Computed values

With DFT-r2SCAN, we obtain for Ti5AlTe2 (I4/mcm, no. 140) a ⟨q_Bader⟩(Ti) of 0.89 e, a ⟨q_Bader⟩(Al) of -1.21 e and a ⟨q_Bader⟩(Te) of -1.62 e.
With r2SCAN+SOC, we obtain for the neutral point defect Hg_Cd (site 1 of 2) in Cd2HgZn3Se6 (Cm, no. 8) (relative to the pure elements, supercell of 36 atoms) (remark: doubtful: it includes the strain energy of another functional's geometry) a formation enthalpy of 0.98 eV.
Calculations on La4H3F9 (Cm, no. 8) with PET-MAD-S 1.6 (machine-learned potential) yield a volume of 13.5 Å³ per atom.
With DFT-r2SCAN, we obtain for Pd9Ag2Sn (P4/mmm, no. 123) a Pd 4d projected DOS at the Fermi level (states/eV per Pd atom) of 0.97, an Ag 4d projected DOS at the Fermi level (states/eV per Ag atom) of 0.081, a Sn 5s projected DOS at the Fermi level (states/eV per Sn atom) of 0.14 and a Sn 5p projected DOS at the Fermi level (states/eV per Sn atom) of 0.22.